Simulation summary

| crystal | symmetry | case | theory | remark | formation energy with Fermi level in mid gap [eV] |
|---|---|---|---|---|---|
| Li8Nb2O9 | P-1 | point defect Co_Li, Wyckoff position 2i (0.29, 0.63, 0.05), at the chemical potential limit that most favours the defect | r²SCAN with HSE06 band edges | further charges may be stable | 0.24 |
| Y3Al5O12 garnet | - | point defect Mg_Y, in the growth limit that most favours this defect | r²SCAN with HSE06 band edges | further charges may be stable | 0.79 |
| InSiTe | R-3m | point defect Vac_Te, in the growth limit that most favours this defect | r²SCAN+rVV10 with HSE06 band edges | - | 0.63 |
| InAsS3 | Cmc21 | point defect As_i, in the growth limit that most favours this defect | r²SCAN+rVV10 with HSE06 band edges | further charges may be stable | 1.37 |
| AgCuInGaTe4 | I-4 | Ga on In's site, in the growth that favours it most | r²SCAN+rVV10 with HSE06 band edges | - | 0.05 |
| monoclinic GaTe | C2/m | point defect As_Te, Wyckoff position 4i (0.34, 0, 0.32), at the chemical potential limit that most favours the defect | r²SCAN+rVV10 with HSE06 band edges | - | 0.29 |
| AgZn3InS5 | P1 | point defect Vac_Ag, 1a site, fractional coordinates 0, 0, 0, growth limit where the defect forms most readily | r²SCAN with HSE06 band edges | further charges may be stable | 0.38 |
| Li2MgSi | P-43m | point defect Al_Mg, 3c site (0, 0.5, 0.5), most favorable growth conditions for this defect | r²SCAN with HSE06 band edges | - | 0.32 |
| Y4C7 | P21/c | point defect P_C, Wyck. 4e, frac. coords 0.21 0.12 0.95, defect's lowest-energy growth limit | r²SCAN with HSE06 band edges | - | 0.01 |
| perovskite SrHfS3 | Pnma | point defect N_S, 4c site (0.48, 0.25, 0.59), most favorable growth conditions for this defect | r²SCAN with HSE06 band edges | - | 1.60 |
| Ca3SeS2 | P-3m1 | point defect N_S, in the growth limit that most favours this defect | r²SCAN with HSE06 band edges | - | 1.35 |
| Y3CuGeSe7 | P63 | point defect Mg_Y, in the growth limit that most favours this defect | r²SCAN with HSE06 band edges | further charges may be stable | 0.82 |